Computed values

trigonal RbW3Cl9 (P-3) | r2SCAN+U | hole effective mass in the ab plane: 7.1 m_0 | effective hole mass along the crystallographic c axis: 5.1 m_0
La4SiO8 (Pnma), Cr on La's site, site 4c at 0.01 0.25 0.01, in the growth that favours it most | r2SCAN with HSE06 band edges | charge-state -3 formation energy (EF at the VB maximum): 17.10 eV
triclinic CdH10C8O12 (P-1), negative charge carriers (e⁻) | r2SCAN with spin–orbit coupling | largest ratio of power factor to scattering time at 300 K: 10 ×10¹⁰ W/(m K² s) | largest ratio of power factor to scattering time at 600 K: 14 ×10¹⁰ W/(m K² s) | largest ratio of power factor to scattering time at 900 K: 14 ×10¹⁰ W/(m K² s)
orthorhombic chromous chloride (CrCl2) (Pnnm), at 300 K | r2SCAN+U | third-order force as a percentage of the second-order force for classical thermal displacements: 22 | percent 4-phonon contribution to τ⁻¹ of heat-carrying phonons: 35 | wave-like tunneling share of κL in percent: 6
monoclinic Mg2Ti3O8(31-1) (C2/m), outermost layer O, subsurface O and TiO, from the bulk band edges | DFT-r2SCAN | surface electron affinity (EA): 4.33 eV
monoclinic C14H4N2O8Pb2 (C2/c) | r2SCAN+rVV10 | calculated Eg^dir (with SOC): 2.39 eV
Li2PdP2O7 (Imma), at 300 K | DFT-r2SCAN | lattice thermal conductivity κL in the a direction: 4.6 W/m-K | b-axis lattice thermal conductivity: 7.0 W/m-K | κL,c: 3.5 W/m-K
monoclinic MnVB6 (Cm) | HSEsol | net magnetization: 0.20 Bohr magnetons per atom
tetragonal lithium metaborate, Zn on the Li site | r2SCAN with HSE06 band edges (remark: further charges may be stable) | emission linewidth at 300 K for hole capture by the -1 charge state: 0.88 eV
Ni2Pt3O8 (C2/m) | r2SCAN+U | ⟨μ_spin(Ni)⟩ including induced moments: 2 μB
CdPbGeO4 (Pmc21), +0.8% biaxial strain in the (100) plane | AM05 | calculated band gap: 0.00 eV
monoclinic Na2P2S6 (P21/m) | diffusion Monte Carlo on cohesion (with LDA's fixed nodes, against r2SCAN) | DMC correction to E_coh: -0.04 eV per atom
orthorhombic Y2Ga3Si (Pmm2) | DFT-r2SCAN | 4d-projected electron count per Y site in the occupied bands: 2.1 | mean energy of the filled yttrium 4d states measured from the Fermi level: -2.30 eV | 4s-projected electron count per Ga site in the occupied bands: 0.9 | mean energy of the filled gallium 4s states measured from the Fermi level: -7.78 eV | 4p-projected electron count per Ga site in the occupied bands: 2.4 | mean energy of the filled gallium 4p states measured from the Fermi level: -3.38 eV
Cu3TaTeSe2S (Cm) | DFT-r2SCAN | 3d-projected electron count per Cu site in the occupied bands: 9.7 | barycentre of the filled part of the Cu 3d band referenced to the valence band edge Ev: -2.31 eV | 5d-projected electron count per Ta site in the occupied bands: 4.0 | barycentre of the filled part of the Ta 5d band referenced to the valence band edge Ev: -3.33 eV | 5s-projected electron count per Te site in the occupied bands: 1.8 | barycentre of the filled part of the Te 5s band referenced to the valence band edge Ev: -11.27 eV
triclinic Al16O23 (P1) | r2SCAN+rVV10 | V/N: 8.9 Å3/atom
RbAgPuBr6 (P-31c) | r2SCAN+rVV10 | density of states effective mass for electrons: 13 m_0 | conduction band effective density of states Nc at 300 K: 1.2e+21 cm⁻³ | E(next same-spin CB) − E(lowest CB): 0.22 eV | effective mass of holes: 11 m_0 | valence-band density-of-states effective mass: 7.8 m_0 | effective density of states in the valence band at 300 K: 5.4e+20 cm⁻³